Formula	Space group	Theory	Density of states at the Fermi level with spin-orbit coupling [per eV per atom]
Ce2K3PbS6	C2/m	r2SCAN+rVV10	0.90